{"formula": "Hf₂CoIrSb₂", "sg": "Pm, no. 6", "xc": "HSE06", "theoretical direct band gap [eV]": 1.49, "theoretical energy gap including spin-orbit interaction [eV]": 1.21, "theoretical Eg^dir (with SOC) [eV]": 1.39}
{"formula": "Cs₃AgO₂", "sg": "Pnnm, no. 58", "xc": "HSE06", "theoretical direct band gap [eV]": 2.86, "theoretical energy gap including spin-orbit interaction [eV]": 2.84}
{"formula": "LuTiTaO₆", "sg": "P2₁/c, no. 14", "xc": "HSE06", "theoretical direct band gap [eV]": 5.19}
{"formula": "Dy₅Rh₂O₁₂", "sg": "C2/m, no. 12", "xc": "HSE06", "remark": "4f levels left out", "theoretical direct band gap [eV]": 0.83}
{"formula": "dysprosium trihydride", "sg": "P-3c1, no. 165", "xc": "GW (G₀W₀@HSE06)", "remark": "4f levels left out", "theoretical direct band gap [eV]": 1.07, "Z factor at the valence band edge": 0.80, "quasi-particle pole strength at the conduction band bottom": 0.82}
{"formula": "YbCd(OH)₂Br₂", "sg": "P3m1, no. 156", "xc": "HSE06", "theoretical direct band gap [eV]": 0.50}
{"formula": "BaTaVO₆", "sg": "P2₁, no. 4", "xc": "r2SCAN+rVV10", "theoretical direct band gap [eV]": 2.73}
{"formula": "NH₄CsBr₂", "sg": "I4₁/amd, no. 141", "xc": "r²SCAN", "theoretical direct band gap [eV]": 4.56}
{"formula": "Li₈CeO₆", "sg": "R-3, no. 148", "xc": "HSE06", "theoretical direct band gap [eV]": 4.59, "theoretical energy gap including spin-orbit interaction [eV]": 4.52}
{"formula": "Ge₄Se₃S", "sg": "Pmn2₁, no. 31", "xc": "r²SCAN", "theoretical direct band gap [eV]": 1.01}
{"formula": "RbK₂PtO₄", "sg": "I-4m2, no. 119", "xc": "HSE06", "theoretical direct band gap [eV]": 2.06}
{"formula": "PdHfSe2", "sg": "P21/c", "xc": "HSE06", "theoretical direct band gap [eV]": 0.94, "theoretical energy gap including spin-orbit interaction [eV]": 0.92, "theoretical Eg^dir (with SOC) [eV]": 0.92}
{"formula": "ScRhTe", "sg": "F-43m, no. 216", "xc": "HSE06", "theoretical direct band gap [eV]": 1.07, "theoretical density [g cm⁻³]": 7.48, "formation energy with respect to competing phases [meV per atom]": -135}
{"formula": "KLi6TaO6", "sg": "R-3m", "xc": "HSE06", "theoretical direct band gap [eV]": 6.37}
{"formula": "C₁₂H₁₄N₂NiO₄", "sg": "C2/c, no. 15", "xc": "HSE06", "theoretical direct band gap [eV]": 3.93}
{"formula": "Ca₃MgO₄", "sg": "Cmmm, no. 65", "xc": "r2SCAN0", "theoretical direct band gap [eV]": 6.81, "theoretical density [g cm⁻³]": 3.45, "formation energy with respect to competing phases [meV per atom]": 92}